Calculated properties

Task: estimate the DFT-PBE result for ordered In0.5Ga0.5N (P3m1, no. 156).
Answer: formation energy from the elements -0.1 eV/atom

Task: estimate the DFT (r2SCAN) result for SrSiF6 (strontium silicofluoride) (R-3, no. 148).
Answer: mass per unit volume 3.48 g/cm^3, decomposition energy ΔEd (compound minus competing phases) 31 meV per atom and E_coh per atom 5.25 eV/atom